First-principles data

[DFT (r2SCAN)] Mn4Sb2O9 (P-3c1): mass density = 5.74 g cm⁻³, decomposition energy ΔE_d (compound minus competing phases) = 77 meV per atom, cohesive energy (E_coh) = 4.68 eV per atom